## monoclinic sodium ferrate(V) (No. 13)
r2SCAN+U results
magnetic moment: 0.00 μB per formula unit